Ca12As5N2 in C2/m by r2SCAN+rVV10 -> electrons per atom (filled shells, As 4s) 1.8, band centre from the Fermi level (filled shells, As 4s) -10.79 eV, electrons per atom (filled shells, As 4p) 5.0, band centre from the Fermi level (filled shells, As 4p) -2.67 eV, electrons per atom (filled shells, N 2p) 4.9, band centre from the Fermi level (filled shells, N 2p) -2.67 eV
NaTlWF6 in P-31c by r2SCAN+U -> electrons per atom (filled shells, Tl 6s) 1.9, band centre from the valence band top (filled shells, Tl 6s) -3.40 eV, electrons per atom (filled shells, Tl 6p) 0.3, band centre from the valence band top (filled shells, Tl 6p) -5.39 eV, electrons per atom (filled shells, W 5d) 3.3, band centre from the valence band top (filled shells, W 5d) -4.12 eV
SrZnMnF6 in P312 by r2SCAN+U -> electrons per atom (filled shells, Zn 3d) 10, band centre from the valence band top (filled shells, Zn 3d) -4.55 eV, electrons per atom (filled shells, Mn 3d) 5.1, band centre from the valence band top (filled shells, Mn 3d) -1.64 eV, electrons per atom (filled shells, F 2p) 5.8, band centre from the valence band top (filled shells, F 2p) -4.24 eV
Y2Cu2Ga in C2/c by r2SCAN -> electrons per atom (filled shells, Y 4d) 2.1, band centre from the Fermi level (filled shells, Y 4d) -2.11 eV, electrons per atom (filled shells, Cu 3d) 9.7, band centre from the Fermi level (filled shells, Cu 3d) -3.42 eV, electrons per atom (filled shells, Ga 4s) 1.2, band centre from the Fermi level (filled shells, Ga 4s) -6.63 eV
Nb2Fe3Ru in P63/mmc by r2SCAN -> electrons per atom (filled shells, Nb 4d) 4.3, band centre from the Fermi level (filled shells, Nb 4d) -2.40 eV, electrons per atom (filled shells, Fe 3d) 6.7, band centre from the Fermi level (filled shells, Fe 3d) -2.92 eV, electrons per atom (filled shells, Ru 4d) 7.3, band centre from the Fermi level (filled shells, Ru 4d) -3.19 eV
Mn4FeCo10Ga5 in R-3m by r2SCAN -> electrons per atom (filled shells, Ga 4s) 1.2, band centre from the Fermi level (filled shells, Ga 4s) -7.54 eV, electrons per atom (filled shells, Ga 4p) 2.7, band centre from the Fermi level (filled shells, Ga 4p) -3.76 eV
Tl2CaPbBr6 in P21/c by r2SCAN+rVV10 -> electrons per atom (filled shells, Br 4p) 5.5, band centre from the valence band top (filled shells, Br 4p) -1.54 eV
C11H14Cl2F4N2OOs in P-1 by r2SCAN+rVV10 -> electrons per atom (filled shells, C 2p) 2.5, band centre from the valence band top (filled shells, C 2p) -6.69 eV, electrons per atom (filled shells, O 2p) 5.1, band centre from the valence band top (filled shells, O 2p) -4.88 eV, electrons per atom (filled shells, Cl 3p) 5.5, band centre from the valence band top (filled shells, Cl 3p) -3.58 eV
CaNi2Sn in P63/mmc by r2SCAN -> electrons per atom (filled shells, Ni 3d) 9.0, band centre from the Fermi level (filled shells, Ni 3d) -1.65 eV, electrons per atom (filled shells, Sn 5s) 1.5, band centre from the Fermi level (filled shells, Sn 5s) -8.22 eV, electrons per atom (filled shells, Sn 5p) 3.5, band centre from the Fermi level (filled shells, Sn 5p) -3.18 eV
SiOCl2 in P-1 by r2SCAN+rVV10 -> electrons per atom (filled shells, Si 3p) 1.0, band centre from the valence band top (filled shells, Si 3p) -4.13 eV, electrons per atom (filled shells, O 2p) 5.2, band centre from the valence band top (filled shells, O 2p) -3.54 eV, electrons per atom (filled shells, Cl 3p) 5.3, band centre from the valence band top (filled shells, Cl 3p) -1.50 eV
Ag4Au5Ga in P-1 by r2SCAN -> electrons per atom (filled shells, Ag 4d) 9.9, band centre from the Fermi level (filled shells, Ag 4d) -4.74 eV, electrons per atom (filled shells, Au 5d) 9.7, band centre from the Fermi level (filled shells, Au 5d) -4.51 eV, electrons per atom (filled shells, Ga 4s) 1.5, band centre from the Fermi level (filled shells, Ga 4s) -6.41 eV
LiTlSnSe2 in C2/m by r2SCAN+rVV10 -> electrons per atom (filled shells, Tl 6s) 1.8, band centre from the valence band top (filled shells, Tl 6s) -4.91 eV, electrons per atom (filled shells, Tl 6p) 1.1, electrons per atom (filled shells, Sn 5s) 1.7, band centre from the valence band top (filled shells, Sn 5s) -6.20 eV, electrons per atom (filled shells, Sn 5p) 1.9
RhSbS in P213 by r2SCAN -> electrons per atom (filled shells, S 3p) 4.5, band centre from the valence band top (filled shells, S 3p) -3.85 eV
CaP6N12H4 in Cmce by r2SCAN -> electrons per atom (filled shells, P 3p) 1.5, band centre from the valence band top (filled shells, P 3p) -6.79 eV, electrons per atom (filled shells, N 2p) 4.4, band centre from the valence band top (filled shells, N 2p) -3.62 eV, electrons per atom (filled shells, H 1s) 0.4, band centre from the valence band top (filled shells, H 1s) -7.36 eV
Hf3Zr2Ge4 in P21/c by r2SCAN -> electrons per atom (filled shells, Hf 5d) 3.2, band centre from the Fermi level (filled shells, Hf 5d) -2.27 eV, electrons per atom (filled shells, Zr 4d) 3.1, band centre from the Fermi level (filled shells, Zr 4d) -1.94 eV, electrons per atom (filled shells, Ge 4s) 1.3, band centre from the Fermi level (filled shells, Ge 4s) -9.17 eV
Y2Sc4In3C3 in C2/c by r2SCAN -> electrons per atom (filled shells, Y 4d) 1.9, electrons per atom (filled shells, Sc 3d) 1.7, electrons per atom (filled shells, In 5s) 1.2, band centre from the Fermi level (filled shells, In 5s) -5.32 eV, electrons per atom (filled shells, In 5p) 2.4, electrons per atom (filled shells, C 2p) 3.5